DFT results

According to r²SCAN+rVV10, Sn$_{2}$Pb$_{4}$C$_{3}$Ge$_{3}$ [P3m1] has a unit cell volume (12 atoms) of 278.8 Å³.

According to HSE06 hybrid DFT, Sc6PdAuIn4 [I4/mmm] has a unit cell volume of 511.9 Å³ and a number of formula units Z of 2.

According to MACE-MPA-0 (machine-learned potential), Y$_{3}$O$_{4}$I [P4/mmm] has a unit cell volume (Z = 1) of 146.9 Å³.

According to PET-OMat-S (machine-learned potential), Sc$_{2}$TaMn [Imm2] has a unit cell volume (8 atoms) of 149.2 Å³ and a volume per atom of 18.65 Å³.

At the r2SCAN meta-GGA level, VNbO$_{4}$ [Pmma] shows a unit cell volume (12 atoms) of 214.7 Å³ and a volume per atom of 17.89 Å³.

At the DFT (PBEsol) level, Ta2Nb2HfC5 [C2/m] shows a unit cell volume of 224.4 Å³ and a number of atoms in the cell of 20.

According to r²SCAN+U, CoAlO3 [R-3] has a unit cell volume (hexagonal axes, 30 atoms) of 256.2 Å³.

According to DFT (PBE), In4AlP5 [R3m] has a unit cell volume (hexagonal axes) of 757.2 Å³, a number of atoms in the cell of 30 and a volume per atom of 25.24 Å³.

At the DFT (PBE) level, In$_{2}$GaNAs$_{2}$ [P3m1] shows a unit cell volume of 140.6 Å³ and a number of formula units Z of 1.

According to DFT-LDA, HfTiPd$_{4}$ [Cmmm] has a unit cell volume of 183.7 Å³ and a number of atoms in the cell of 12.

At the r2SCAN meta-GGA level, Pb$_{5}$SSe$_{2}$Te$_{2}$ [I4mm] shows a unit cell volume of 631.7 Å³, a number of formula units Z of 2 and a volume per atom of 31.58 Å³.

At the DFT (PBEsol) level, Co$_{4}$PdPt [Cm] shows a unit cell volume of 145.3 Å³ and a number of formula units Z of 2.